compound & space group & system & functional & remark & result \\
\hline
Tl3UF7 & Cm & - & HSE06 & - & calculated minimum direct band gap 3.31 eV \\
PdPS & Pbcn & - & r²SCAN+rVV10 & - & mean Bader effective charge Q_B of Pd 0.18 e; mean Bader effective charge Q_B of P 0.39 e; mean Bader effective charge Q_B of S -0.57 e \\
monoclinic CaH2P2O7 & C2/c & calculated at 300 K & r2SCAN & - & isochoric volumetric heat capacity 1.96 MJ/(m³ K) \\
tetragonal ordered LaIn0.5Ga0.5 & P4/mmm & - & r2SCAN & - & enthalpy of formation -0.63 eV per atom \\
AuIrTe4 & P2/m & - & r²SCAN+rVV10 & - & product of resistivity and electron mean free path along the least favourable axis 253 ×10⁻¹⁶ Ω m² \\
NiP & Pbca & - & r2SCAN & - & Ni–P nearest-neighbor distance 2.23 Å \\
triclinic Zr2AgSi & P-1 & - & r2SCAN & - & total magnetic moment per atom 0.00 μB/atom \\
a-Ti–Pb–O (22.8 at.% Ti, 15.8 at.% Pb and 61.4 at.% O) & - & - & r²SCAN+rVV10 & a learned potential made the glass & Cahill–Pohl κ_min at 300 K 0.67 W/mK; high-temperature minimum thermal conductivity (Cahill model) 0.70 W/mK; v_L 3.71 km s⁻¹; shear wave velocity 1.91 km s⁻¹ \\
triclinic Li3Cr2(CO3)2(PO4)2 & P1 & - & r²SCAN+U & - & effective hole mass 10° away from the [10−1] direction 6.1 m0; hole mass 10° off the (010) normal 16 m0; effective hole mass 25° away from the [101] direction 37 m0 \\
monoclinic Ni2InSe2S & Cc & - & r2SCAN & - & logarithmic volume derivative of the magnetic moment 1.00; modulus of hydrostatic compression 62.1 GPa \\
monoclinic Ag4AuSb & Pm & - & r2SCAN & - & mean Bader effective charge Q_B of Ag 0.08 e; mean Bader effective charge Q_B of Au -0.33 e; mean Bader effective charge Q_B of Sb -0.01 e \\
monoclinic Cu2MgSiSeTe3 & Cm & - & r2SCAN & - & ρ 5.074 g/cm³; ⟨d_NN⟩ 2.471 Å; cell length a 8.514 Å; lattice constant b 8.529 Å; unit-cell parameter c 7.134 Å; conventional unit-cell parameter β 125.9 ° \\
cubic Pb2YSbO6 & Fm-3m & - & r2SCAN & - & ⟨V_Bader⟩(Pb) 21.6 Å³; ⟨V_Bader⟩(Y) 11.4 Å³; ⟨V_Bader⟩(Sb) 8.4 Å³; ⟨V_Bader⟩(O) 13.6 Å³ \\
cubic Ba2YNbO6 & Fm-3m & - & WC & doubtful & hole effective mass m_h* harmonically averaged over directions 1.462 m0 \\
Zr3CrSe6 & R-3 & - & PBEsol & - & calculated bandgap energy 0.00 eV \\
monoclinic ordered Hf0.5Zr0.5S2 & C2/m & - & r²SCAN+rVV10 & - & valence-band density-of-states effective mass 3.0 m0; effective density of states in the valence band at 300 K 1.3e+20 cm⁻³; VB1–VB2 splitting 0.02 eV \\
orthorhombic Ag4BrClF2 & Pmmn & - & r2SCAN & - & average electron effective mass 0.42 m0 \\
orthorhombic VW5Mo6 & Immm & - & r2SCAN & - & calculated bandgap energy 0.00 eV \\
a-AsSbS (atomic ratio As:Sb:S = 24:7:69) & - & - & r²SCAN+rVV10 & a learned potential made the glass & constant-volume specific heat (harmonic approximation, 500 K) 0.493 J/g·K; constant-volume specific heat (harmonic approximation, 600 K) 0.499 J/g·K \\
tetragonal Ti5CuGa4 & P4/mmm & - & r2SCAN & - & total magnetic moment per atom 0.00 μB/atom \\
cubic Sc4AuAl12 & Im-3m & - & r2SCAN & - & density of states at the Fermi energy including spin-orbit interaction 0.34 per eV per atom \\
rhombohedral Ba2LaTaO6 & R-3 & - & r2SCAN & - & average phonon frequency of the Ba atoms 91 1/cm; average phonon frequency of the La atoms 147 1/cm; average phonon frequency of the Ta atoms 173 1/cm; average phonon frequency of the O atoms 348 1/cm \\
monoclinic BaS2F10 & C2/c & - & r²SCAN+rVV10 & - & second-order elastic constant C11 25.7 GPa; second-order elastic constant C12 13.0 GPa; second-order elastic constant C13 8.9 GPa; second-order elastic constant C22 62.9 GPa; second-order elastic constant C23 21.2 GPa; second-order elastic constant C33 22.4 GPa \\
tetragonal CrZn3 & I4/mmm & - & r2SCAN & - & free-carrier plasma frequency 4.61 eV; RMS Fermi velocity 5.95 ×10⁵ m/s; product of resistivity and mean free path 14.5 ×10⁻¹⁶ Ω m²; ω_p,min 2.73 eV; ħω_p (max) 5.31 eV; resistivity × MFP along the best axis 11.3 ×10⁻¹⁶ Ω m² \\
La2Pd2Bi & P4/mbm & - & r²SCAN+rVV10 & - & density of states at the Fermi energy including spin-orbit interaction 0.71 per eV per atom \\
orthorhombic La3ScSn2 & Immm & - & r2SCAN & - & real part of the dielectric function at 633 nm 0.16; imaginary dielectric function ε_2(633 nm) 16 \\
tetragonal Mg2CdZn2Te5 & I-4m2 & - & r²SCAN+rVV10 & - & average on-site force constant of Mg 84 N/m; average on-site force constant of Cd 83 N/m; average on-site force constant of Zn 77 N/m; average on-site force constant of Te 107 N/m \\
monoclinic Lu2HfO5 & C2/c & - & HSE06+BSE & doubtful & binding energy of the lowest Q = 0 exciton 0.610 eV; index of refraction n at a wavelength of 589 nm accounting for electron-hole attraction 2.057 \\
Nb7Co6 μ phase & - & - & r²SCAN+SOC & - & μ_orb of Co (spins ∥ b) 0.058 Bohr magnetons \\
NaMnInF6 & P42nm & - & r²SCAN+U & - & convex hull distance ΔE_hull 0.0 meV per atom; ρ 4.10 g/cm³ \\
monoclinic Ag2Bi2WO7 & Cc & - & HSE06 with spin-orbit coupling & - & HSE06 lowest direct band gap minus fundamental band gap, both including spin–orbit coupling 0.26 eV \\
monoclinic K2PbI4 & C2/m & - & r²SCAN+SOC & doubtful & hole effective mass m_h* harmonically averaged over directions 0.974 m0 \\